{"formula": "Ca3Pd4Ga7", "sg": "C2/m", "xc": "r²SCAN", "computed E_g [eV]": 0.00}